First-principles data

AuBiYb (#186) was studied in r2SCAN, where its electron phonon coupling lambda equals 0.27, its three lowest branches share of lambda equals 46 %, its superconducting temperature equals 0.00 K, its superconducting temperature anisotropic equals 0.00 K, its Sommerfeld coefficient with phonon enhancement equals 2.6 mJ/(K² mol of formula units) and its states of both spins at Fermi level equals 0.29 per eV per atom. Interstitial O in hexagonal BaTiO3 (P63/mmc) was studied in r2SCAN with HSE06 band edges (remark: further charges may be stable; The perfect crystal gains by a distortion that a defect or a carrier set off in another calculation, so it is probably unstable at 0 K, and these numbers are for the undistorted form), where its transition level above valence band (0/-2) equals 2.19 eV and its transition level below conduction band (0/-2) equals 1.12 eV. Within r2SCAN, Ni4P3S5 (#146) is found to have an elastic constant (C11) of 197 GPa, an elastic constant (C12) of 65.9 GPa, an elastic constant (C13) of 62.9 GPa, an elastic constant (C33) of 191 GPa, an elastic constant (C44) of 71.8 GPa and an elastic constant (C14) of -0.2 GPa. BaO6PtRu (#149) was studied in HSE06, where its calculated gap of one spin equals 1.93 eV. AlCuZr4 (#123) was studied in r2SCAN, where its formation energy equals -0.20 eV per atom. Within r2SCAN, a neutral O vacancy in Gd3GaO6 (Cmc21) (site 4a at 0 0.46 0.71, O-rich) is found to have a formation energy of 5.01 eV. Within r2SCAN, In3Sc2Ti (#65) is found to have a shear modulus of 50.9 GPa, a Young's modulus of 125 GPa, a Poisson ratio of 0.23, a density of 6.28 g/cm³, a hydrostatic bulk modulus of 78.1 GPa and a universal anisotropy index of 0.27. CaSc3Rh4 (R-3m) was studied in r2SCAN, where its states at the Fermi level per eV per atom of its element (Ca 3d) equals 0.19, its states at the Fermi level per eV per atom of its element (Sc 3d) equals 0.31 and its states at the Fermi level per eV per atom of its element (Rh 4d) equals 0.15.